Computed values

compound	symmetry	functional	result
hexagonal Pt1 Rh3	No. 194	PBEsol	unit cell volume 111.5 Å³; number of formula units Z 2
monoclinic B2 Ni3 Pd1	No. 6	BEEF-vdW	unit cell volume (6 atoms) 62.73 Å³
trigonal Nb2 S3 Se1	No. 156	r2SCAN+D3(BJ)	volume of the conventional unit cell 242.8 Å³; number of formula units Z 2
rhombohedral Hf1 O3 Zn1	No. 167	MACE-MPA-0 (machine-learned potential)	unit cell volume (hexagonal axes) 361.9 Å³; number of atoms in the cell 30
rhombohedral S4 Sc5 Se1	No. 166	MACE-MPA-0 (machine-learned potential)	unit-cell volume (hexagonal axes) 545.4 Å³; number of formula units Z 3
BaSrZrTaO6	I-4m2	r²SCAN	unit cell volume 279.7 Å³; number of atoms in the cell 20; volume per atom 13.99 Å³
trigonal Cd1 Hg1 S1 Se1	No. 156	LDA	cell volume V 103.3 Å³; number of formula units Z 1; volume per atom 25.83 Å³
orthorhombic Cr1 Fe14 Zn1	No. 65	r²SCAN	unit cell volume (Z = 2) 380.5 Å³; volume per atom 11.89 Å³